{"formula": "amorphous Zn30.2Ge8.4In5.8O55.7", "xc": "r²SCAN", "remark": "a learned potential made the glass", "static dielectric constant": 12.004}
{"formula": "amorphous B23.5Al12.2Mg5.7Si2.2O42.4N14.1", "xc": "r²SCAN", "remark": "a learned potential made the glass", "static dielectric constant": 6.682}
{"formula": "amorphous Ti20.6Hf10.8Al2.4O66.3", "xc": "r²SCAN", "remark": "a learned potential made the glass", "static dielectric constant": 24.591}
{"formula": "amorphous Hf24.6Al10.5O64.9", "xc": "r²SCAN", "remark": "a learned potential made the glass", "static dielectric constant": 16.847}
{"formula": "amorphous Ti16.4Nb14.5O69.1", "xc": "r²SCAN", "remark": "a learned potential made the glass", "static dielectric constant": 26.398}
{"formula": "amorphous Sn21.4Ga6.9Hf3.4Si2.8O65.5", "xc": "r²SCAN", "remark": "a learned potential made the glass", "static dielectric constant": 13.958}
{"formula": "amorphous germanium-silicon-tellurium-sulfur (20 at.% Ge, 12 at.% Si, 30 at.% Te and 38 at.% S)", "xc": "r²SCAN", "remark": "a learned potential made the glass", "static dielectric constant": 11.4}
{"formula": "amorphous Ge26Ag7Se45Te22", "xc": "r²SCAN", "remark": "a learned potential made the glass", "static dielectric constant": 15.4}
{"formula": "amorphous germanium-selenium (33 at.% Ge and 67 at.% Se)", "xc": "r²SCAN", "remark": "a learned potential made the glass", "static dielectric constant": 8.451}
{"formula": "amorphous In32.7Zn4.5Al3.7O59.1", "xc": "r²SCAN", "remark": "a learned potential made the glass", "static dielectric constant": 15.769}
{"formula": "amorphous Hf25.4Si9.9O53.1N11.7", "xc": "r²SCAN", "remark": "a learned potential made the glass", "static dielectric constant": 15.067}
{"formula": "amorphous germanium-selenium (49 at.% Ge and 51 at.% Se)", "xc": "r²SCAN", "remark": "a learned potential made the glass", "static dielectric constant": 20.322}
{"formula": "amorphous Si22.9Zr8.1Al5.9O47.3N15.8", "xc": "r²SCAN", "remark": "a learned potential made the glass", "static dielectric constant": 9.014}
{"formula": "amorphous Zn26Mg12.8W3.6Ga3.2O54.4", "xc": "r²SCAN", "remark": "a learned potential made the glass", "static dielectric constant": 13.611}
{"formula": "amorphous Zr21.2Ti7.2Ta4.2O67.4", "xc": "r²SCAN", "remark": "a learned potential made the glass", "static dielectric constant": 25.1}
{"formula": "amorphous Al83Ti17 oxide", "xc": "r²SCAN", "remark": "a learned potential made the glass", "static dielectric constant": 10.970}
{"formula": "amorphous Hf23.7La6.6Al2.4Zr2.1O65.2", "xc": "r²SCAN", "remark": "a learned potential made the glass", "static dielectric constant": 21.555}
{"formula": "amorphous LaAlO3", "xc": "r²SCAN", "remark": "a learned potential made the glass", "static dielectric constant": 16.10, "high-frequency dielectric constant": 3.51}
{"formula": "amorphous Si21.2Al7.1P5.4O66.4", "xc": "r²SCAN", "remark": "a learned potential made the glass", "static dielectric constant": 4.030}
{"formula": "amorphous Si18.3Zr8.3Ti6.7O66.7", "xc": "r²SCAN", "remark": "a learned potential made the glass", "static dielectric constant": 9.20}
{"formula": "amorphous Al84Hf16 oxide", "xc": "r²SCAN", "remark": "a learned potential made the glass", "static dielectric constant": 9.718}
{"formula": "amorphous Hf13.6Mg11.7Al10.1Ti3.5O61.1", "xc": "r²SCAN", "remark": "a learned potential made the glass", "static dielectric constant": 13.803}
{"formula": "amorphous germanium-arsenic-antimony-selenium (11 at.% Ge, 18 at.% As, 15 at.% Sb and 56 at.% Se)", "xc": "r²SCAN", "remark": "a learned potential made the glass", "static dielectric constant": 14.453}
{"formula": "amorphous Hf28.8Pb4.2Si1.7O65.3", "xc": "r²SCAN", "remark": "a learned potential made the glass", "static dielectric constant": 17.501}
{"formula": "amorphous Y36.7Hf2.8O60.6", "xc": "r²SCAN", "remark": "a learned potential made the glass", "static dielectric constant": 19.521}
{"formula": "amorphous Si2AsSe2", "xc": "r²SCAN", "remark": "a learned potential made the glass", "static dielectric constant": 8.484}